First-principles data

r²SCAN+rVV10 shifted to the HSE06 gap run on Rb2BaCdSb2 in Pmc21 finished: calculated onset above band gap = 0.09 eV, onset of direct absorption at 10 per μm = 1.86 eV, direct absorption at 589 nm = 14 per μm, efficiency of an ideal solar cell 0.5 μm thick by direct absorption = 22.1 %
r²SCAN+U shifted to the HSE06 gap run on Ba2UPuO6 in I4/m finished: calculated onset above band gap = 0.38 eV, onset of direct absorption at 10 per μm = 2.99 eV, direct absorption at 589 nm = 0.00 per μm, efficiency of an ideal solar cell 0.5 μm thick by direct absorption = 7.5 %
r²SCAN shifted to the HSE06 gap + spin-orbit coupling run on AgNpTiO6 in P-31c finished: calculated onset above band gap = 0.06 eV, onset of direct absorption at 10 per μm = 1.86 eV, direct absorption at 589 nm = 27 per μm, efficiency of an ideal solar cell 0.5 μm thick by direct absorption = 25.3 %
r²SCAN+U shifted to the HSE06 gap run on Ag2FeSbO6 in P21/c finished: calculated onset above band gap = 0.08 eV, onset of direct absorption at 10 per μm = 1.70 eV, direct absorption at 589 nm = 32 per μm, efficiency of an ideal solar cell 0.5 μm thick by direct absorption = 27.7 %
r²SCAN+rVV10 shifted to the HSE06 gap run on BaZnMnTe3 in Cmcm finished: calculated onset above band gap = 0.65 eV, onset of direct absorption at 10 per μm = 2.96 eV, direct absorption at 589 nm = 0.39 per μm, efficiency of an ideal solar cell 0.5 μm thick by direct absorption = 13.2 %
r²SCAN+rVV10 shifted to the HSE06 gap run on Tl2SrZrSe4 in P2/m finished: calculated onset above band gap = 1.08 eV, onset of direct absorption at 10 per μm = 2.12 eV, direct absorption at 589 nm = 9.3 per μm, efficiency of an ideal solar cell 0.5 μm thick by direct absorption = 7.0 %
r²SCAN shifted to the HSE06 gap run on YCu2O4 in I41/a finished: calculated onset above band gap = 0.05 eV, onset of direct absorption at 10 per μm = 1.95 eV, direct absorption at 589 nm = 14 per μm, efficiency of an ideal solar cell 0.5 μm thick by direct absorption = 20.8 %
r²SCAN shifted to the HSE06 gap run on Tl2IrF6 in P-3m1 finished: calculated onset above band gap = 0.09 eV, onset of direct absorption at 10 per μm = 5.51 eV, direct absorption at 589 nm = 4.7 per μm, efficiency of an ideal solar cell 0.5 μm thick by direct absorption = 6.0 %
r²SCAN shifted to the HSE06 gap run on Na2GeIr2S6 in C2/m finished: calculated onset above band gap = 0.07 eV, onset of direct absorption at 10 per μm = 2.83 eV, direct absorption at 589 nm = 0.00 per μm, efficiency of an ideal solar cell 0.5 μm thick by direct absorption = 9.6 %
r²SCAN+rVV10 shifted to the HSE06 gap run on K2Pb2TeS2 in C2/m finished: calculated onset above band gap = 0.45 eV, onset of direct absorption at 10 per μm = 2.14 eV, efficiency of an ideal solar cell 0.5 μm thick by direct absorption = 19.3 %
r²SCAN+rVV10 shifted to the HSE06 gap run on Na2CdGe2Se6 in Cc finished: calculated onset above band gap = 0.14 eV, onset of direct absorption at 10 per μm = 3.11 eV, direct absorption at 589 nm = 0.00 per μm, efficiency of an ideal solar cell 0.5 μm thick by direct absorption = 10.5 %
r²SCAN shifted to the HSE06 gap run on CsPuBS4 in P-1 finished: calculated onset above band gap = 0.06 eV, onset of direct absorption at 10 per μm = 1.57 eV, direct absorption at 589 nm = 11 per μm, efficiency of an ideal solar cell 0.5 μm thick by direct absorption = 31.5 %
r²SCAN+rVV10 shifted to the HSE06 gap run on Cs2PbNb6Cl18 in R-3 finished: calculated onset above band gap = 0.04 eV, onset of direct absorption at 10 per μm = 1.63 eV, direct absorption at 589 nm = 0.00 per μm, efficiency of an ideal solar cell 0.5 μm thick by direct absorption = 15.7 %
r²SCAN+rVV10 shifted to the HSE06 gap run on C in Immm finished: calculated onset above band gap = 0.33 eV, onset of direct absorption at 10 per μm = 2.72 eV, direct absorption at 589 nm = 2.0 per μm, efficiency of an ideal solar cell 0.5 μm thick by direct absorption = 22.1 %
r²SCAN+rVV10 shifted to the HSE06 gap run on Cu3TaTe3Se in R3m finished: calculated onset above band gap = 0.72 eV, onset of direct absorption at 10 per μm = 2.68 eV, direct absorption at 589 nm = 0.00 per μm, efficiency of an ideal solar cell 0.5 μm thick by direct absorption = 9.3 %
r²SCAN+rVV10 shifted to the HSE06 gap run on Tl3AsSe4 in Pnma finished: calculated onset above band gap = 0.26 eV, onset of direct absorption at 10 per μm = 2.16 eV, direct absorption at 589 nm = 9.7 per μm, efficiency of an ideal solar cell 0.5 μm thick by direct absorption = 25.8 %
r²SCAN+rVV10 shifted to the HSE06 gap run on Tl2PuSbTe4 in P2/m finished: calculated onset above band gap = 1.04 eV, onset of direct absorption at 10 per μm = 1.95 eV, direct absorption at 589 nm = 15 per μm, efficiency of an ideal solar cell 0.5 μm thick by direct absorption = 6.5 %
r²SCAN shifted to the HSE06 gap run on Ag4AlF7 in C2/m finished: calculated onset above band gap = 0.53 eV, onset of direct absorption at 10 per μm = 5.34 eV, direct absorption at 589 nm = 0.00 per μm, efficiency of an ideal solar cell 0.5 μm thick by direct absorption = 4.9 %
r²SCAN+rVV10 shifted to the HSE06 gap run on C14H13N5O2S in P-1 finished: calculated onset above band gap = 0.03 eV, onset of direct absorption at 10 per μm = 2.37 eV, direct absorption at 589 nm = 0.00 per μm, efficiency of an ideal solar cell 0.5 μm thick by direct absorption = 11.8 %
r²SCAN+rVV10 shifted to the HSE06 gap run on K3La2CeTe6 in C2/m finished: calculated onset above band gap = 1.42 eV, onset of direct absorption at 10 per μm = 4.02 eV, direct absorption at 589 nm = 0.00 per μm, efficiency of an ideal solar cell 0.5 μm thick by direct absorption = 2.2 %
r²SCAN shifted to the HSE06 gap run on HfTiCo2Bi2 in Pm finished: calculated onset above band gap = 0.57 eV, onset of direct absorption at 10 per μm = 1.88 eV, direct absorption at 589 nm = 68 per μm, efficiency of an ideal solar cell 0.5 μm thick by direct absorption = 19.0 %
r²SCAN+U shifted to the HSE06 gap run on Mn5Ti(PO4)6 in P1 finished: calculated onset above band gap = 0.15 eV, onset of direct absorption at 10 per μm = 2.27 eV, direct absorption at 589 nm = 3.7 per μm, efficiency of an ideal solar cell 0.5 μm thick by direct absorption = 20.2 %
r²SCAN+rVV10 shifted to the HSE06 gap run on CdZn2Se3 in Cc finished: calculated onset above band gap = 0.03 eV, onset of direct absorption at 10 per μm = 3.39 eV, direct absorption at 589 nm = 0.99 per μm, efficiency of an ideal solar cell 0.5 μm thick by direct absorption = 19.9 %
r²SCAN+U shifted to the HSE06 gap run on AgNi2TeO6 in P1 finished: calculated onset above band gap = 0.15 eV, onset of direct absorption at 10 per μm = 1.47 eV, direct absorption at 589 nm = 14 per μm, efficiency of an ideal solar cell 0.5 μm thick by direct absorption = 28.5 %
r²SCAN+U shifted to the HSE06 gap run on MgFeNpO6 in P-31c finished: calculated onset above band gap = 0.04 eV, onset of direct absorption at 10 per μm = 3.43 eV, direct absorption at 589 nm = 0.00 per μm, efficiency of an ideal solar cell 0.5 μm thick by direct absorption = 8.3 %
r²SCAN shifted to the HSE06 gap run on Rb2TlIrO4 in I-4m2 finished: calculated onset above band gap = 0.52 eV, onset of direct absorption at 10 per μm = 1.87 eV, direct absorption at 589 nm = 4.9 per μm, efficiency of an ideal solar cell 0.5 μm thick by direct absorption = 10.8 %
r²SCAN+rVV10 shifted to the HSE06 gap run on ZnIn2F4 in P21/m finished: calculated onset above band gap = 0.12 eV, onset of direct absorption at 10 per μm = 2.14 eV, efficiency of an ideal solar cell 0.5 μm thick by direct absorption = 28.6 %
r²SCAN shifted to the HSE06 gap run on Tl6UO12 in R-3 finished: calculated onset above band gap = 0.21 eV, onset of direct absorption at 10 per μm = 2.92 eV, direct absorption at 589 nm = 2.0 per μm, efficiency of an ideal solar cell 0.5 μm thick by direct absorption = 22.5 %
r²SCAN shifted to the HSE06 gap run on Ta2S3 in P6322 finished: calculated onset above band gap = 0.54 eV, onset of direct absorption at 10 per μm = 1.31 eV, direct absorption at 589 nm = 29 per μm, efficiency of an ideal solar cell 0.5 μm thick by direct absorption = 9.5 %
r²SCAN shifted to the HSE06 gap run on LaCuO3 in P4/mbm finished: calculated onset above band gap = 0.60 eV, onset of direct absorption at 10 per μm = 2.28 eV, direct absorption at 589 nm = 0.00 per μm, efficiency of an ideal solar cell 0.5 μm thick by direct absorption = 11.7 %
r²SCAN+U shifted to the HSE06 gap run on Ag3UBr2Cl6 in C2/m finished: calculated onset above band gap = 0.09 eV, onset of direct absorption at 10 per μm = 2.99 eV, direct absorption at 589 nm = 7.9 per μm, efficiency of an ideal solar cell 0.5 μm thick by direct absorption = 22.4 %